MgSO4 (Cmcm)
functional: HSE06+BSE
binding energy of the lowest direct exciton: 1.222 eV
refractive index at 589 nm with excitons: 1.661
measured: refractive index = 1.56 (orthorhombic, at 589 nm, single value)

Li$_3$TaO$_4$ (No. 12), +1% (001) biaxial strain
functional: HSE06+BSE
binding energy of the lowest direct exciton: 1.080 eV
refractive index at 589 nm with excitons: 2.066